## rhombohedral Bi2GeTe4(0001) on rhombohedral Bi2Se3(0001)
r2SCAN+rVV10 results
work of separation: 0.31 J/m²
shortest distance across: 3.76 Å